Calculations on Na3Mn2PuSe6 (space group No. 12) with r²SCAN yield a net spin moment of 1.1 μB/atom. With r²SCAN, we obtain for BaPtAs2 (space group Cmcm) a net spin moment of 0.0 μB/atom. Calculations on MgHfAgB3 (space group No. 164) with r²SCAN yield a net spin moment of 0.0 μB/atom. With MS-B86bl, we obtain for TiV2MoO6 (space group R3) (+2.4% biaxial strain in the (11-20) plane, other dimensions held) a net spin moment of 0.5 μB/atom. Calculations on stannite-type Cu2MnGeSe4 with PBEsol+SOC yield a net spin moment of 0.6 μB/atom. Calculations on MgVO2 (space group No. 12) with HSE yield a net spin moment of 0.0 μB/atom. Calculations on Ti4Mn3Cu (space group P4/mmm) with r²SCAN yield a net spin moment of 0.2 μB/atom. Calculations on a (101)-oriented surface of MnAl (space group No. 123) (film 6.4 angstroms in thickness) with r²SCAN yield a net spin moment of 1.5 μB/atom. With r²SCAN, we obtain for Sc2CoGe6 (space group No. 64) a net spin moment of 0.0 μB/atom. Calculations on fluorite CdF2 (space group Fm-3m) with r²SCAN yield a net spin moment of 0.0 μB/atom. With r²SCAN+rVV10, we obtain for Na2MnTi2Te6 (space group No. 12) a net spin moment of 0.5 μB/atom. Calculations on double perovskite Ba2NiMoO6 with r²SCAN yield a net spin moment of 0.2 μB/atom.